DFT results

At the r2SCAN+rVV10 level, C28H28N2O8 (space group P-1) shows an electrons per atom (filled shells, N 2p) of 2.8 and a band centre from the valence band top (filled shells, N 2p) of -3.98 eV.
At the r²SCAN level, AgSb(PO₄)₂ (space group P3̄, no. 147) shows an electrons per atom (filled shells, P 3p) of 1.1, a band centre from the valence band top (filled shells, P 3p) of -6.00 eV, an electrons per atom (filled shells, O 2p) of 5.0 and a band centre from the valence band top (filled shells, O 2p) of -3.74 eV.
According to r²SCAN, Sr₄SnRuO₈ (space group P4/mmm, no. 123) has an electrons per atom (filled shells, O 2p) of 5.2 and a band centre from the Fermi level (filled shells, O 2p) of -3.61 eV.
At the r2SCAN+rVV10 level, BaGaAlSe₄ (space group P4/nbm, no. 125) shows an electrons per atom (filled shells, Ba 5p) of 6.0, a band centre from the valence band top (filled shells, Ba 5p) of -12.05 eV, an electrons per atom (filled shells, Ga 4s) of 1.0, a band centre from the valence band top (filled shells, Ga 4s) of -6.49 eV, an electrons per atom (filled shells, Ga 4p) of 1.7 and an electrons per atom (filled shells, Al 3p) of 1.7.
At the r²SCAN level, ScPd12Bi3 (space group P4/mmm) shows an electrons per atom (filled shells, Sc 3d) of 1.6, a band centre from the Fermi level (filled shells, Sc 3d) of -2.91 eV, an electrons per atom (filled shells, Pd 4d) of 9.3, a band centre from the Fermi level (filled shells, Pd 4d) of -2.98 eV, an electrons per atom (filled shells, Bi 6s) of 1.7 and a band centre from the Fermi level (filled shells, Bi 6s) of -11.52 eV.
At the r²SCAN level, Sc6Ge2SeS3 (space group C2/m) shows an electrons per atom (filled shells, Sc 3d) of 1.9, a band centre from the Fermi level (filled shells, Sc 3d) of -3.06 eV, an electrons per atom (filled shells, Ge 4s) of 1.4, a band centre from the Fermi level (filled shells, Ge 4s) of -8.67 eV, an electrons per atom (filled shells, Ge 4p) of 3.4 and a band centre from the Fermi level (filled shells, Ge 4p) of -2.12 eV.
At the r²SCAN level, YInSn (space group P3m1) shows an electrons per atom (filled shells, Sn 5s) of 1.3, a band centre from the Fermi level (filled shells, Sn 5s) of -8.28 eV, an electrons per atom (filled shells, Sn 5p) of 2.8 and a band centre from the Fermi level (filled shells, Sn 5p) of -3.29 eV.
According to r²SCAN, YBiO₄ (space group P2₁/c, no. 14) has an electrons per atom (filled shells, O 2p) of 4.9 and a band centre from the valence band top (filled shells, O 2p) of -1.71 eV.
According to r²SCAN, Mg₂Ni₃Ga (space group P6₃/mmc, no. 194) has an electrons per atom (filled shells, Ni 3d) of 9.0, a band centre from the Fermi level (filled shells, Ni 3d) of -1.77 eV, an electrons per atom (filled shells, Ga 4s) of 1.5, a band centre from the Fermi level (filled shells, Ga 4s) of -7.12 eV, an electrons per atom (filled shells, Ga 4p) of 2.9 and a band centre from the Fermi level (filled shells, Ga 4p) of -3.72 eV.
According to r2SCAN+rVV10, Li₆GeI₈ (space group Fm3̄m, no. 225) has an electrons per atom (filled shells, Ge 4s) of 2.0, a band centre from the valence band top (filled shells, Ge 4s) of -6.31 eV, an electrons per atom (filled shells, Ge 4p) of 1.9, an electrons per atom (filled shells, I 5p) of 5.5 and a band centre from the valence band top (filled shells, I 5p) of -2.01 eV.
According to r2SCAN+rVV10, Rb₄HCl₃ (space group Cmmm, no. 65) has an electrons per atom (filled shells, Rb 4p) of 6.0, a band centre from the valence band top (filled shells, Rb 4p) of -10.26 eV, an electrons per atom (filled shells, H 1s) of 1.6, a band centre from the valence band top (filled shells, H 1s) of -0.12 eV, an electrons per atom (filled shells, Cl 3p) of 5.8 and a band centre from the valence band top (filled shells, Cl 3p) of -2.46 eV.
According to r2SCAN+rVV10, C₈H₁₂Cl₃N₅Os (space group C2/c, no. 15) has an electrons per atom (filled shells, H 1s) of 0.6, a band centre from the valence band top (filled shells, H 1s) of -5.87 eV, an electrons per atom (filled shells, Cl 3p) of 5.5 and a band centre from the valence band top (filled shells, Cl 3p) of -1.96 eV.